We ran DFT (r2SCAN) on Zn3Pt2Pd2Sc2 (Cm) and found that its mean Pt–neighbor distance (12 nearest neighbors) is 2.812 Å and its mean Pd–neighbor distance (12 nearest neighbors) is 2.813 Å.